Calculated properties

When CdZnTe2 (space group R3m) is calculated with PET-MAD-S 1.6 (machine-learned potential), the unit cell volume (hexagonal axes) is 381.1 Å³ and the number of formula units Z is 3.
When CdSeSnTe (space group R3m, No. 160) is calculated with PET-OMAD-S (machine-learned potential), the unit cell volume (hexagonal axes) is 318.4 Å³ and the number of atoms in the cell is 12.
We ran PBEsol+D3(BJ) on Al₃Bi₂GaP₂ (space group R3m, No. 160) and found that its unit cell volume (hexagonal axes, 24 atoms) is 595.6 Å³.
We ran r2SCAN+U on FLiMnO₄P (space group P-1, No. 2) and found that its unit cell volume (Z = 2) is 172.2 Å³ and its volume per atom is 10.76 Å³.
When AuLaO₃ (space group P2₁/m, No. 11) is calculated with optB88-vdW, the unit cell volume (Z = 2) is 159.6 Å³.
When RuSb₄U₂ (space group P-4m2, No. 115) is calculated with r2SCAN+rVV10, the unit cell volume (7 atoms) is 178.4 Å³ and the volume per atom is 25.48 Å³.
We ran r2SCAN+rVV10 on Bi₂LaY₂ (space group P4/mbm, No. 127) and found that its unit cell volume is 308.9 Å³, its number of atoms in the cell is 10 and its volume per atom is 30.89 Å³.
We ran PBE on NiPt₃Si₄ (space group Pm, No. 6) and found that its unit cell volume (8 atoms) is 116.8 Å³.
When C15 ScAl2 (space group Fd-3m) is calculated with SevenNet-0 (machine-learned potential), the unit cell volume (24 atoms) is 436.8 Å³ and the volume per atom is 18.20 Å³.
We ran PET-OMat-S (machine-learned potential) on GeO₄Ti (space group Cmmm, No. 65) and found that its unit cell volume (Z = 2) is 123.2 Å³.
We ran MS0 on Hf3MoSi2 (space group P2/m) and found that its unit cell volume is 103.1 Å³ and its number of atoms in the cell is 6.
When Y7In8GeTe16 (space group R-3m) is calculated with r2SCAN, the unit cell volume (hexagonal axes) is 3195 Å³ and the number of atoms in the cell is 96.
When Ba4Ti3SnO12 (space group R3m) is calculated with PBE, the unit cell volume (hexagonal axes, 60 atoms) is 827.5 Å³.
When CeCo₂Zn (space group P6₃/mmc, No. 194) is calculated with r2SCAN, the unit cell volume is 378.7 Å³ and the number of formula units Z is 6.
When NiTi₂W (space group Immm, No. 71) is calculated with r2SCAN, the unit cell volume is 116.1 Å³ and the number of atoms in the cell is 8.
When GeO₆W₂ (space group Cmcm, No. 63) is calculated with r2SCAN, the unit cell volume is 516.6 Å³ and the number of formula units Z is 4.